formula	symmetry	functional	ΔEf [eV atom⁻¹]	measured
PdCo3GeSi3	R3	PET-OMat-S (machine-learned potential)	-0.41	-
σ-Ta2Al	P42/mnm	r2SCAN	-0.30	formation enthalpy = -0.118 eV/atom (298 K, Knudsen effusion mass spectrometry)
LaRhSn5	P4/mmm	r2SCAN	-0.44	-
monoclinic Cs2VSe3	C2/m	r2SCAN+rVV10	-1.28	-
monoclinic Au2Cr2O7	C2/m	PBEsol	-1.12	-
tetragonal NaAmMo2O8	I-4	r2SCAN	-2.50	-
rhombohedral Na6CuF12	R-3	r2SCAN	-2.24	-
Li2TlBr3	P-4m2	r2SCAN+rVV10	-1.45	-